First-principles data

With HSE, we obtain for interstitial Tb in Tb2SiCl2 (P-3m1) (remark: 4f levels left out) a transition level above valence band (+3/+2) of 0.07 eV and a transition level below conduction band (+3/+2) of 0.12 eV.
Calculations on a (010) slab of silver gallium sulfide Ag2GaS3 (Cc, No. 9) (17.9 Å thick layer) with r²SCAN yield a surface energy of 0.48 J/m².
Calculations on La2MgSiO6 (I4/m, No. 87) with HSE yield a calculated band gap of 4.94 eV.
Calculations on Cl on O's site in BaSn2O2(OH)2 (P21/m) (site 2e at 0.53 0.25 0.36) with HSE yield a transition level above valence band (+1/-1) of 1.95 eV and a transition level below conduction band (+1/-1) of 0.70 eV.
With PET-OMAD-S (machine-learned potential), we obtain for a neutral vacant Au site (Va_Au) (next to 4 Al and 8 Pd) in Pd4Au3Al intermetallic (I4/mmm, No. 139) (32-atom cell, μi = μi(pure element)) a formation energy of 1.12 eV.
Calculations on Sc3Co7Al2 intermetallic (R-3m, No. 166) with r²SCAN yield an electrons per atom (filled shells, Sc 3d) of 1.9, a band centre from the Fermi level (filled shells, Sc 3d) of -2.10 eV, an electrons per atom (filled shells, Co 3d) of 7.8, a band centre from the Fermi level (filled shells, Co 3d) of -2.43 eV, an electrons per atom (filled shells, Al 3p) of 2.5 and a band centre from the Fermi level (filled shells, Al 3p) of -3.61 eV.
Calculations on HfSeS (P2_1/m, No. 11) with r2SCAN+rVV10 shifted to the HSE06 gap yield a refractive index at 589 nm (along c) of 3.05, a refractive index at 589 nm (along a) of 3.75 and a refractive index at 589 nm (along b) of 3.82.
Calculations on Zn2MnTa2O8 (C2/c) with r2SCAN+U yield a largest spin moment within a sphere of 4.24 μB.
With HSE, we obtain for MgHgSe2 (I-42d) a calculated band gap of 1.69 eV.
With HSE, we obtain for ThCr2Si2-type TlCo2Se2 (I4/mmm) a calculated least direct gap of 0.95 eV.
With r²SCAN, we obtain for Y4NiPt3 intermetallic (Pmm2, No. 25) a nearest neighbours (Ni–Pt) of 2.69 Å, a nearest neighbours (Pt–Pt) of 2.86 Å, a nearest neighbours (Y–Pt) of 2.86 Å and a nearest neighbours (Y–Ni) of 2.92 Å.
Calculations on the neptunium americium nitride NpAm2N4 (Pbam, No. 55) with r²SCAN yield a states at the Fermi level per eV per atom of its element (Np 6d) of 0.009, a states at the Fermi level per eV per atom of its element (Np 5f) of 0.20, a states at the Fermi level per eV per atom of its element (Am 6d) of 0.053, a states at the Fermi level per eV per atom of its element (Am 5f) of 0.66 and a states at the Fermi level per eV per atom of its element (N 2p) of 0.047.